Simulation summary

PrN2 (C2/c, monoclinic) by r²SCAN => unit-cell volume (12 atoms) 173.5 Å³